Simulation summary

NiSb (F-43m) by LDA -> volume of the conventional unit cell 172.8 Å³, number of formula units Z 4
Ag2As2O12SiThZn2 (C2/c) by r2SCAN -> volume of the unit cell 1019 Å³, number of formula units Z 4, volume per atom 12.74 Å³
CHf2In2Ti4 (Immm) by r2SCAN -> cell volume V 318.1 Å³, number of atoms in the cell 18
Pb6S7Zn (R-3m) by MACE-MPA-0 (machine-learned potential) -> cell volume V (hexagonal axes, 42 atoms) 1072 Å³
Ca12MgAg5 (Immm) by r2SCAN -> conventional cell volume 1154 Å³, number of formula units Z 2, volume per atom 32.06 Å³
CaF4Fe (I4/mcm) by MACE-MPA-0 (machine-learned potential) -> unit cell volume 319.1 Å³, number of atoms in the cell 24
Al6CoCu2Ru (P3m1) by r2SCAN -> volume of the conventional unit cell 145.0 Å³, number of atoms in the cell 10, volume per atom 14.50 Å³
CdCsKS2 (P3m1) by PET-MAD-S 1.6 (machine-learned potential) -> unit cell volume 163.1 Å³, number of formula units Z 1, volume per atom 32.62 Å³
Ge3Ni2Pd2Si (Pm) by PBEsol -> cell volume 113.3 Å³, number of atoms in the cell 8, volume per atom 14.16 Å³
BMg2N5 (R-3m) by r2SCAN -> unit cell volume (hexagonal axes) 282.5 Å³, number of atoms in the cell 24, volume per atom 11.77 Å³
CoFe4Te4 (Pmm2) by r2SCAN -> cell volume (Z = 1) 200.1 Å³
InO3Sc (R3c) by MACE-MPA-0+D3(BJ) (machine-learned potential) -> cell volume V (hexagonal axes, Z = 6) 371.8 Å³